r2SCAN+SOC predicts that the (1 0 0) face of Si4CGe3 in I-42m (13.1 Å slab) has a surface electron affinity of 4.8 eV.

r2SCAN meta-GGA gives the (1 0 1) face of MgSr2N2 in Ibam (Sr termination above N, from the bulk band edges) a surface electron affinity of 0.9 eV.

r2SCAN meta-GGA predicts that the (1 0 0) face of BeSr2P2 in Cmc21 (5.9 Å slab) has a surface electron affinity of 2.7 eV.

r2SCAN meta-GGA predicts that the (1 1 1) face of ZnCu2O4 in Fd-3m (Cu termination above Zn, from the bulk band edges) has a surface electron affinity of 3.8 eV.